{"compound": "Cs3Pb2SnCl9", "space_group": "P-3m1", "method": "r2SCAN+rVV10", "field gradient Vzz (Pb) [×10²¹ V/m²]": -0.066, "field gradient's asymmetry (Pb)": 0.00, "field gradient Vzz (Sn) [×10²¹ V/m²]": 0.074, "field gradient's asymmetry (Sn)": 0.00}